DFT results

crystal	symmetry	theory	MLIP adsorption energy of CO at the MLIP-relaxed geometry, without DFT relaxation [eV]
(001) Sr2Rh4SnSb3 surface	No. 115	learned potential, on a structure that it relaxed and DFT didn't	-1.69
(110) Ti2NbZn surface	No. 225	learned potential, on a structure that it relaxed and DFT didn't	-2.54